* CeFeSi (100) surface (P4/nmm), slab thickness = 6.0 Å: PBEsol maximum atom-resolved spin moment 0.000 Bohr magnetons
* wurtzite AlN (P63mc), at 20 GPa: HSE06@PBE computed E_g^dir 6.316 eV; vs measured: AlN (wurtzite, P63mc) at ambient pressure: band gap 6.2 eV (298 K)